{"compound": "monoclinic TlSbO2", "space_group": "C2/c", "system": "(010) facet", "method": "band alignment in G0W0 (on r2SCAN's bands)", "G0W0 ionization potential of the most stable surface [eV]": 5.45, "surface electron affinity from one-shot GW [eV]": 3.13}